When BaAu2Ga3 (P6/mmm) is calculated with r2SCAN meta-GGA, the enthalpy of formation is -0.5 eV/atom.
When a random alloy of Nb2.25Ta0.75B4 (Immm, #71) is calculated with r2SCAN meta-GGA, the enthalpy of formation is -0.8 eV/atom.